Calculated properties

| Compound | Symmetry | Method | Remark | Result |
|---|---|---|---|---|
| Ge1 Si1 Ti2 | #26 | PET-OMat-S (machine-learned potential) | - | cell volume 124.5 Å³; number of formula units Z 2; volume per atom 15.56 Å³ |
| tetragonal CsAuCl3 perovskite | #139 | r2SCAN+rVV10 | - | volume of the conventional unit cell (20 atoms) 582.0 Å³ |
| Co4Hf2Si3Ge | Amm2 | DFT-r2SCAN | - | volume of the unit cell (20 atoms) 266.7 Å³ |
| La1 Ni2 Si3 | #139 | DFT-r2SCAN | - | cell volume V (Z = 4) 392.2 Å³ |
| C2 Cr1 Mo1 V1 W1 | #99 | HSEsol | - | unit cell volume (Z = 1) 63.89 Å³; volume per atom 10.65 Å³ |
| S2 Se2 W1 Zr1 | #156 | BEEF-vdW | - | unit cell volume (Z = 1) 139.4 Å³ |
| NiSO4·H2O | C2/c | r2SCAN+U | - | conventional cell volume (Z = 4) 343.8 Å³ |
| Ba2 Ge1 Zn1 | #160 | BEEF-vdW | - | unit-cell volume (hexagonal axes) 469.0 Å³; number of formula units Z 3; volume per atom 39.09 Å³ |
| Ge2 K1 O3 Rb1 | #166 | DFT-r2SCAN | - | unit cell volume (hexagonal axes, 21 atoms) 416.6 Å³ |
| C4 Ge1 Sn5 | #44 | HISS | - | unit cell volume 350.9 Å³; number of formula units Z 2; volume per atom 17.54 Å³ |
| Ag1 La2 Pb1 | #225 | PET-MAD-S 1.6 (machine-learned potential) | - | volume of the unit cell (16 atoms) 486.8 Å³ |
| C8H17N5O5Zn | #5 | r2SCAN+rVV10 | - | cell volume (144 atoms) 1202 Å³ |
| Si | #206 | PET-OMat-S (machine-learned potential) | - | cell volume V 294.7 Å³; number of atoms in the cell 16 |
| Bi5 In1 Ti3 | #191 | PET-OMat-S (machine-learned potential) | - | cell volume V (Z = 1) 255.8 Å³ |
| Al1 In1 N2 | #156 | DFT (LDA) | - | conventional cell volume 50.66 Å³; number of formula units Z 1 |
| PtCl3I | C2/m | rev-vdW-DF2 | - | unit cell volume 506.4 Å³; number of atoms in the cell 20 |
| Hf2 Pt1 Si2 | #12 | DFT-PBEsol | - | volume of the unit cell (Z = 4) 327.9 Å³ |
| Ta1 Ti1 | #221 | DFT-r2SCAN | - | unit-cell volume 34.73 Å³; number of formula units Z 1 |
| Co1 H6 Na1 Pb1 | #216 | MACE-MPA-0 (machine-learned potential) | - | unit cell volume (36 atoms) 382.8 Å³ |
| Cu1 Ga2 Ti6 | #189 | PET-MAD-S 1.6 (machine-learned potential) | - | unit cell volume (9 atoms) 145.1 Å³; volume per atom 16.13 Å³ |
| AlInGa3P5 | Cm | MACE-MPA-0+D3(BJ) (machine-learned potential) | - | cell volume (40 atoms) 853.9 Å³ |
| Al3 Be2 N6 P1 | #157 | DFT-r2SCAN | - | volume of the unit cell 110.9 Å³; number of formula units Z 1 |
| Ag1 Cd1 Cs1 S2 | #119 | DFT-r2SCAN | - | conventional cell volume (Z = 2) 267.8 Å³ |
| F40 In7 Mg8 Ru1 | #5 | DFT-r2SCAN | - | volume of the conventional unit cell 1462 Å³; number of atoms in the cell 112 |
| Na2CuAs | Cmcm | DFT (LDA) | - | conventional cell volume (16 atoms) 310.0 Å³ |
| In | #166 | DFT-PBEsol | - | unit cell volume (hexagonal axes) 230.4 Å³; number of atoms in the cell 9 |
| Sr3ZrTi2O9 | Cmmm | DFT-r2SCAN | - | volume of the conventional unit cell (Z = 2) 382.9 Å³ |
| O1 Rb2 | #141 | DFT-PBEsol | - | conventional cell volume (Z = 4) 331.6 Å³; volume per atom 27.64 Å³ |
| Cd1 Cu2 Pb1 S2 Se2 | #42 | PET-OMat-S (machine-learned potential) | - | cell volume 777.9 Å³; number of atoms in the cell 32; volume per atom 24.31 Å³ |
| Au1 Ca1 Li3 | #107 | DFT-PBEsol | doubtful: two programs disagree under PBEsol | conventional cell volume 221.3 Å³; number of atoms in the cell 10 |
| Hf1 S1 Se1 | #10 | r2SCAN+rVV10 | - | unit cell volume 143.3 Å³; number of atoms in the cell 6 |
| C3 Sn5 | #215 | DFT (LDA) | - | unit cell volume (8 atoms) 152.5 Å³ |